Simulation summary

Task: estimate the r2SCAN result for As1 Sc1 Y1 (space group P4/nmm).
Answer: formation energy from the elements -1.18 eV per atom

Task: estimate the r²SCAN+U result for Co1 F6 Ir1 (space group R-3).
Answer: energy separation to the next valence band of the same spin 0.00 eV

Task: estimate the r2SCAN result for Ho1 Lu2 N3 (space group P-3m1) (remark: 4f levels left out).
Answer: calculated E_gap 0.26 eV

Task: estimate the RPA+ on HSE06's orbitals result for the silicon–vacancy pair moving on the titanium sublattice in anatase TiO2 (q=-4) (remark: this method missed its lab check).
Answer: migration energy E_m parallel to [1 0 0] 2.25 eV

Q: What does r2SCAN give for In4 Pd5 Pt4 (space group I4/m)?
A: The unscreened Drude plasma energy is 4.78 eV, the smallest principal Drude plasma energy ħω_p is 4.17 eV, the −ε′/ε″ (633 nm) is 0.45, the fraction of incident sunlight absorbed by an opaque specimen is 36 %, the visible light transmittance of a 10 nm film is 29 % and the energy width ΔE of the hyperbolic window is 0.00 eV.

Task: estimate the r²SCAN+SOC result for CB electrons in Ag2 Ba1 Se1 Si1 Te3 (space group P1) (remark: The undoped crystal's own electrons and holes change the coefficient by 10 μV/K or more up to 10¹⁸ per cm³ at 300 K, up to 10¹⁹ at 600 K and up to 10¹⁹ at 900 K, and the second set's often at heavier doping and lower temperature too. Those values, of which some even have their sign reversed, hang on the gap, and on giving electrons and holes the same relaxation time. r2SCAN usually makes a gap too narrow. HSE06 gives these bands a gap of 0.55 eV).
Answer: thermopower at 600 K for a doping level of 1e+18 cm⁻³ -42 uV/K, thermopower at 600 K for a doping level of 1e+19 cm⁻³ -242 uV/K and thermopower at 600 K for a doping level of 1e+20 cm⁻³ -112 uV/K

Task: estimate the r²SCAN shifted to the HSE06 gap result for Ba2 Ge5 O18 Si3 (space group P-6).
Answer: n(E ⊥ c) at 589 nm 1.70 and refractive index at 589 nm for light polarized along c 1.69

Task: estimate the PBEsol result for Ba1 La1 Sr2 (space group P4/mmm).
Answer: bulk modulus 14 GPa

Task: estimate the SCAN result for Ga3BN3P (space group P3m1) (remark: doubtful: it includes the strain energy of another functional's geometry).
Answer: formation energy from the elements -0.57 eV per atom

Q: What does r2SCAN give for Ce1 Ge1 Sc1 (space group I4/mmm)?
A: The average QTAIM atomic volume of Ce is 25.8 Å³, the average QTAIM atomic volume of Sc is 16.1 Å³ and the average QTAIM atomic volume of Ge is 33.5 Å³.

Task: estimate the r2SCAN result for Ga1 O2 Tl1 (space group Ima2).
Answer: minimum gallium–oxygen bond distance d_min 1.84 Å and minimum thallium–oxygen bond distance d_min 2.60 Å

Task: estimate the r2SCAN result for Au1 Hf1 Zn2 (space group F-43m).
Answer: Fermi-level DOS including spin-orbit effects 0.30 per eV per atom

Task: estimate the r²SCAN+rVV10 result for Ia-3d Y3Al5O12(110)/P42/mnm GeO2(100).
Answer: minimum distance across the interface d_min 1.82 Å

Task: estimate the PET-OMAD-S (machine-learned potential) result for Cd4 Hg2 S3 Se2 Te1 (space group Cm).
Answer: G_VRH 14.79 GPa, Young's modulus (Voigt–Reuss–Hill average) 40.50 GPa, highest Γ-point phonon frequency of the simulation cell 280.6 cm-1, ΔH_mix relative to Cd4Hg2S3Te3 (Cm) and Cd4Hg2S3Se3 (Cm) 7.769 meV atom⁻¹, polycrystalline Poisson's ratio ν (Hill average) 0.370 and polycrystalline longitudinal sound velocity 3.393 km/s

Task: estimate the r2SCAN result for Y3ZnAl3Sn2 (space group P-62m).
Answer: mean imaginary part of the interband dielectric function from 800 to 2500 nm 23

Q: What does r²SCAN+D3(BJ) give for C7H7NO3Te (space group P-1)?
A: The formation energy from the elements is -0.12 eV per atom.

Q: What does PBEsol give for ZrTeH2 (space group R3m)?
A: The lowest Γ-point phonon frequency excluding acoustic modes (imaginary reported as negative) is 159.9 cm-1.

Q: What does r²SCAN, from the optical spectrum give for Al14 Si1 Ta2 Zn3 (space group R-3m)?
A: The intraband plasma energy ħω_p is 4.47 eV.

Q: What does PET-OMAD-S (machine-learned potential) give for Cd3 Hg1 S1 Te3 (space group R3m)?
A: The lowest Γ-point phonon frequency excluding acoustic modes (imaginary reported as negative) is 19.02 cm-1, the mean phonon thermal conductivity κ_ph at a temperature of 300 K is 0.801 W/m·K, the lattice thermal conductivity κ_⊥ (normal to c) at 300 K is 0.965 W/m·K, the lattice thermal conductivity κ_L along c at 300 K is 0.475 W/m·K and the isotropic average of the lattice thermal conductivity tensor at 300 K in the absence of isotopic disorder is 0.805 W/m·K.

Task: estimate the PBEsol result for Np1 Sn3 (space group Pm-3m) (+4.5% equibiaxial strain in (001), other strain components zero).
Answer: average DOS within approximately ±0.4 eV of the Fermi level 1.799 states/eV per atom, maximum spin magnetic moment on a single atom 3.917 μ_B, strain energy 44.75 meV atom⁻¹ and mean in-plane stress σ_∥ (positive = tensile) 5.885 GPa
In experiments on unstrained Np1 Sn3 (AuCu3 type, Pm-3m), the ordered moment is 0.3 μB (for Np, Mössbauer resonance).

Q: What does r²SCAN with HSE06 band edges give for the W(Nb) defect in double perovskite Ba2TmNbO6 (remark: further charges may be stable)?
A: The unpaired electron count at charge +1 is 0.00 and the unpaired electron count at charge 0 is 1.

Q: What does r²SCAN+U give for Al1 Cr1 O4 Zn1 (space group Imma)?
A: The stiffness coefficient c11 is 344 GPa, the stiffness coefficient c12 is 106 GPa, the stiffness coefficient c13 is 153 GPa, the stiffness coefficient c22 is 333 GPa, the stiffness coefficient c23 is 171 GPa and the stiffness coefficient c33 is 307 GPa.

Task: estimate the r²SCAN+rVV10 result for Ag1 Cs1 I4 K2 (space group Cmcm).
Answer: average QTAIM atomic volume of Cs 42.4 Å³, average QTAIM atomic volume of K 22.2 Å³, average QTAIM atomic volume of Ag 25.5 Å³ and average QTAIM atomic volume of I 57.6 Å³

Task: estimate the r²SCAN+rVV10 result for Au1 Rb1 S2 Zn1 (space group Cmme).
Answer: hull distance 9 meV atom⁻¹, cohesive energy 3.39 eV per atom, volumetric mass density 5.62 g/cm³ and ΔE_f with SOC -0.885 eV per atom